crystal & space group & theory & result \\
\hline
cubic Na$_3$NbSe$_4$ & I-43m & HSE06 hybrid DFT & volume of the conventional unit cell (Z = 2) 416.9 Å³ \\
tetragonal MgGeBi$_2$ & I-42d & HSE06 hybrid DFT & unit-cell volume 547.3 Å³; number of formula units Z 4; volume per atom 34.21 Å³ \\
cubic RuIr$_7$ & Fm-3m & PET-OMat-S (machine-learned potential) & conventional cell volume 461.0 Å³; number of atoms in the cell 32; volume per atom 14.41 Å³ \\
layered perovskite Ca$_3$Ti$_2$O$_7$ & - & PET-OMAD-S (machine-learned potential) & cell volume V 563.9 Å³; number of atoms in the cell 48 \\
orthorhombic Ga$_3$AsSb$_2$ & Imm2 & DFT (PBEsol) & volume of the conventional unit cell 319.6 Å³; number of atoms in the cell 12 \\
rhombohedral In$_5$PAs$_2$Sb$_2$ & R3m & DFT (PBEsol) & unit-cell volume (hexagonal axes) 901.7 Å³; number of atoms in the cell 30 \\
YAgSTe & Pmm2 & DFT-LDA & volume of the unit cell (Z = 1) 95.12 Å³; volume per atom 23.78 Å³ \\
orthorhombic GeSi$_2$O$_6$ & C222 & DFT (PBEsol) & unit cell volume (18 atoms) 267.6 Å³ \\
orthorhombic PtPd$_5$Si$_3$ & Amm2 & DFT (PBE) & unit-cell volume (Z = 2) 261.5 Å³ \\
orthorhombic MgHgZn$_2$Te$_4$ & Fmm2 & DFT (PBEsol) & cell volume V 986.6 Å³; number of atoms in the cell 32; volume per atom 30.83 Å³ \\
trigonal Cd$_4$Bi & P-3m1 & r2SCAN meta-GGA & unit-cell volume 123.0 Å³; number of formula units Z 1; volume per atom 24.60 Å³ \\
orthorhombic beryllium silicon nitride & Pna2$_1$ & r²SCANh & unit-cell volume 132.5 Å³; number of atoms in the cell 16 \\